First-principles data

* La6RhO12 (R-3): r²SCAN mass per unit volume 6.18 g/cc, energy above the convex hull of competing phases 45 meV atom⁻¹, E_coh 6.39 eV per atom
* Cu2Au8Ge (Immm): r²SCAN 4p-projected electron count per Ge site in the occupied bands 3.0, mean energy of the filled germanium 4p states measured from the Fermi level -4.34 eV
* KAsO₃ (R3̄): GGA-PBEsol lowest optical-branch frequency at the BZ center (negative for an imaginary mode) 141.5 cm⁻¹, ε∞ (isotropic average) 3.358, average lattice thermal conductivity at 300 K 6.311 W/mK, in-plane (⊥ c) lattice thermal conductivity at 300 K 8.054 W/mK, lattice contribution to the c-axis thermal conductivity at 300 K 2.824 W/mK, orientation-averaged phonon thermal conductivity at 300 K for isotopically pure material 6.327 W/mK
* LiTaO₂F₂ (P2₁/c): r²SCAN closest Ta–O contact distance 1.88 angstrom, closest Li–F contact distance 1.93 angstrom, closest Ta–F contact distance 2.01 angstrom
* Zn₃BeTe₄ (I4̄2m), Zn-on-Te antisite (ZnTe): r2SCAN+rVV10 with HSE06 band edges double acceptor level (-/2-) above Ev 1.77 eV, double acceptor level (-/2-) below Ec 1.02 eV
* a-C₆₉B₁₄Si₁₀O₇ (ρ = 2.525 g/cm³): r2SCAN+rVV10 (remark: a learned potential made the glass) Young modulus 262 GPa, average atomic coordination 3.29, mean bond length ⟨d⟩ 1.568 angstrom, ΔE_form 0.148 eV per atom, pressure 2.6 GPa
* sulvanite Cu₃VS₄ (P4̄3m), substitutional Cl on the S site (Cl_S): r2SCAN with HSE06 band edges free-to-bound emission linewidth at 300 K (electron capture in charge state +1) 0.19 eV
* MgPdAu₆ (Fmmm): r²SCAN interband contribution to ε2 at 3 eV 9.7, interband contribution to ε2 at 5 eV 4.9
* IrPdCuGa (F-43m): r²SCAN reflectivity at 450 nm 54 %, reflectivity at 550 nm 52 %, reflectivity at 633 nm 55 %, reflectivity at 650 nm 55 %
* Bi2Cu2O2TeSe (P4mm), (100) surface, ending in BiCuOSe over BiCuOTe, from the bulk band edges: HSE E_vac − E_VBM 4.26 eV
* WRuPd (Cmcm): r²SCAN resistivity–mean free path product along the worst axis 24.8 ×10⁻¹⁶ Ω m²
* Mn₃InC (Pm3̄m): r²SCAN stiffness matrix element C11 228 GPa, stiffness matrix element C12 56.8 GPa, stiffness matrix element C44 59.7 GPa